Task: estimate the DFT-r2SCAN result for Bi(TeO3)F (P21/m).
Answer: unit cell volume (Z = 2) 224.0 Å³ and volume per atom 18.67 Å³

Q: What does DFT-r2SCAN give for Sc4GeSe2P (No. 10)?
A: The cell volume (Z = 1) is 161.8 Å³ and the volume per atom is 20.22 Å³.

Task: estimate the DFT-HSE06 result for YTi2O5F (No. 62).
Answer: unit cell volume (36 atoms) 408.2 Å³

Q: What does r²SCAN+rVV10 give for RbKAu2Te2 (P-3m1)?
A: The cell volume is 189.2 Å³ and the number of formula units Z is 1.

Q: What does DFT-HSE06 give for Na2CdGeS4 (No. 121)?
A: The conventional cell volume (16 atoms) is 403.3 Å³.

Q: What does DFT-r2SCAN give for ordered ZnSn0.75Ge0.25N2 (No. 1)?
A: The conventional cell volume is 206.7 Å³ and the number of atoms in the cell is 16.

Task: estimate the revTPSS result for Sc3Mg2Tc (No. 65).
Answer: conventional cell volume (24 atoms) 500.9 Å³ and volume per atom 20.87 Å³

Task: estimate the DFT-r2SCAN result for NbRh (Cmmm).
Answer: cell volume V 125.8 Å³ and number of atoms in the cell 8

Q: What does MACE-MPA-0 (machine-learned potential) give for Mg3PtCu2 (P4/mmm)?
A: The unit cell volume is 94.12 Å³ and the number of atoms in the cell is 6.

Task: estimate the PET-MAD-S 1.6 (machine-learned potential) result for W3VC4 (No. 35).
Answer: unit cell volume 162.8 Å³ and number of atoms in the cell 16

Q: What does DFT-r2SCAN give for BaIr2Ge2 (No. 139)?
A: The unit cell volume (Z = 2) is 213.5 Å³.

Task: estimate the vdW-DF-cx result for FeI2 (P-3m1).
Answer: unit cell volume (3 atoms) 88.08 Å³

Q: What does EAM (force field) give for FeCoAl2 (No. 123)?
A: The cell volume is 52.69 Å³, the number of formula units Z is 1 and the volume per atom is 13.17 Å³.

Task: estimate the DFT-r2SCAN result for KBeAs (No. 187).
Answer: unit cell volume (3 atoms) 68.07 Å³ and volume per atom 22.69 Å³

Task: estimate the DFT-r2SCAN result for MgCr2SnSe6 (R3).
Answer: cell volume V (hexagonal axes) 665.1 Å³ and number of atoms in the cell 30

Task: estimate the PET-MAD-S 1.6 (machine-learned potential) result for L21 AuCuZn2.
Answer: unit cell volume (Z = 4) 226.1 Å³

Task: estimate the PET-OMat-S (machine-learned potential) result for TiFe6Si6 (No. 191).
Answer: volume of the unit cell (13 atoms) 156.6 Å³

Q: What does HSE06+D3 give for BeBrCl (Cmc21)?
A: The volume of the unit cell (12 atoms) is 262.3 Å³.

Q: What does DFT-PBE give for BiGa2N3 (No. 8)?
A: The unit cell volume (24 atoms) is 348.7 Å³.

Task: estimate the r²SCAN+D4 result for LiYbCl3 (No. 63).
Answer: cell volume 406.6 Å³ and number of formula units Z 4

Task: estimate the PET-OMat-S (machine-learned potential) result for WCu7 (No. 225).
Answer: cell volume 404.2 Å³, number of atoms in the cell 32 and volume per atom 12.63 Å³

Q: What does MACE-MPA-0 (machine-learned potential) give for HfTe2 (No. 186)?
A: The unit cell volume (6 atoms) is 203.4 Å³.

Task: estimate the DFT-PBEsol result for NaYO2 (No. 141).
Answer: volume of the conventional unit cell (16 atoms) 213.9 Å³ and volume per atom 13.37 Å³

Task: estimate the SOGGA result for BaSr2AlO (No. 123).
Answer: unit cell volume (Z = 1) 140.0 Å³ and volume per atom 27.99 Å³

Task: estimate the MACE-MPA-0 (machine-learned potential) result for NiAu2Ag (Cm).
Answer: cell volume 261.2 Å³, number of formula units Z 4 and volume per atom 16.32 Å³

Task: estimate the MACE-MPA-0 (machine-learned potential) result for Ni2HfGe2 (No. 139).
Answer: unit-cell volume (10 atoms) 147.1 Å³ and volume per atom 14.71 Å³

Q: What does SevenNet-l3i5 (machine-learned potential) give for TlSe3Cl (R3m) (remark: doubtful: it relaxed to a cell whose proportions differ from the given one's by over 8%)?
A: The unit cell volume (hexagonal axes, Z = 3) is 474.0 Å³.

Task: estimate the DFT-r2SCAN result for Er2(SeO3)3 (No. 2).
Answer: cell volume 416.6 Å³ and number of formula units Z 2

Task: estimate the DFT-r2SCAN result for LiPr2AgO2Se2 (No. 115).
Answer: unit cell volume 154.2 Å³ and number of atoms in the cell 8

Q: What does r²SCAN+U+rVV10 give for CsMnF4 (No. 148)?
A: The unit cell volume (hexagonal axes, Z = 9) is 959.6 Å³ and the volume per atom is 17.77 Å³.

Q: What does DFT-r2SCAN give for Ti11Ge4Si (I422)?
A: The cell volume (32 atoms) is 514.9 Å³.

Task: estimate the LAK result for Ta2VN3 (No. 190).
Answer: volume of the conventional unit cell (Z = 2) 132.0 Å³